Calculated properties

| crystal | symmetry | system | theory | remark | S at carrier concentration 1e+18 cm⁻³ and T = 300 K [uV/K] | S at carrier concentration 1e+19 cm⁻³ and T = 300 K [uV/K] | S at carrier concentration 1e+20 cm⁻³ and T = 300 K [uV/K] | S at carrier concentration 1e+21 cm⁻³ and T = 300 K [uV/K] |
|---|---|---|---|---|---|---|---|---|
| CuGa2AsTe2 | I-4m2 | holes | r2SCAN + SOC | The undoped crystal's own electrons and holes change the coefficient by 10 μV/K or more up to 10¹⁹ per cm³ at 600 K and up to 10¹⁹ at 900 K, and the second set's often at heavier doping and lower temperature too. Those values, of which some even have their sign reversed, hang on the gap, and on giving electrons and holes the same relaxation time. r2SCAN usually makes a gap too narrow. HSE06 gives these bands a gap of 0.77 eV | 359 | 203 | 99 | 41 |
| tin thiohypodiphosphate | R-3, no. 148 | electron carriers | r2SCAN + SOC | - | -642 | -443 | -246 | -69 |